r2SCAN gives Ba2Ge3Pd4Zn in P-4m2, tetragonal a L* (CIELAB colour) of 81, a CIELAB a* of -3, a CIELAB b* of 19 and a metric chroma C*ab of 19.

r2SCAN predicts that KMgBO3 in P213 (remark: signs depend on the cell's orientation) has a linear electrooptic coefficient r41 (electronic only) of -0.09 pm/V.

r²SCAN+rVV10 gives r-boron monosulfide in R-3m, rhombohedral a cell volume per atom of 13.7 Å^3/atom.

HSE06 gives Cl8Fr3Mn2 in C2/m, monoclinic a computed energy gap for one spin direction of 6.18 eV.

r2SCAN predicts that Pb2VO2(SeO3)2Cl in P21 has an average electron effective mass of 2.30 m0.

PBEsol gives GaIn3O6 in R3, rhombohedral a lowest optical phonon frequency at Γ (imaginary shown as negative) of 125.8 cm⁻¹, a mean electronic dielectric constant ε∞ of 5.019, a n_avg (long-wavelength limit, mean over directions) of 2.240 and a birefringence Δn (ne − no) of -0.056.

LDA predicts that RbLiCdF6 in P312 has a computed band gap Eg of 0.00 eV.

r2SCAN predicts that Ca2Ir3Nb in P63/mmc, hexagonal has a mean Bader effective charge QB of Ca of 1.33 e, a mean Bader effective charge QB of Nb of 1.14 e and a mean Bader effective charge QB of Ir of -1.27 e.